Simulation summary

Within r2SCAN+rVV10, tetragonal ZnGeAs2(101) with a hexagonal Cr2AlC(10-10) overlayer (remark: this method failed a lab check: work of separation) is found to have an interfacial work of separation of 1.51 J/m2. rock-salt YTe in Fm-3m was studied in r2SCAN+rVV10, where its unscreened Drude plasma energy equals 5.89 eV, its lowest volume plasmon energy E_p equals 16.10 eV, its localized surface plasmon resonance quality factor −ε_1/ε_2 at 633 nm equals 0.82, its solar energy absorption of an opaque layer equals 41 %, its daylight transmission at 10 nm thickness equals 77 % and its average interband ε₂ between 800 and 2500 nm equals 2.0. InSb2S4I in C2/m was studied in hybrid DFT (HSE06), where its theoretical direct band gap equals 1.55 eV, its theoretical band gap with SOC equals 1.29 eV and its theoretical minimum vertical band gap in the presence of SOC equals 1.38 eV. Within DFT (r2SCAN), GeO in P212121 is found to have a formation enthalpy of -1.17 eV per atom. Experiment gives GeO (phase not stated) a formation enthalpy of -261.9 kJ/mol (298 K). Zr2V4TaMoGe4 in I4mm (on the lattice of Zr2Ti4TaMoGe4) was studied in N12, where its theoretical E_g equals 0.00 eV. Within DFT (r2SCAN), a neutral Vac_Pt center (site 2 of 5) in TaVPt14 in P4/mmm (32-atom cell) is found to have a mean radial displacement of the defect's first coordination shell (positive outward) of -0.034 angstrom and a maximum atomic displacement in the host lattice of 0.064 angstrom. Within DFT (r2SCAN), a neutral V_Ca center in Ca2La3Sn3 in P63/mcm (32-atom cell) is found to have a mean density of states in a window of roughly ±0.4 eV centred on E_F of 0.416 states/eV per atom. Ca2Mg3Ga2 in C2/m was studied in DFT (r2SCAN), where its elastic tensor component C11 equals 64.4 GPa, its elastic tensor component C12 equals 29.9 GPa, its elastic tensor component C13 equals 21.6 GPa, its elastic tensor component C22 equals 76.5 GPa, its elastic tensor component C23 equals 27.6 GPa and its elastic tensor component C33 equals 65.2 GPa.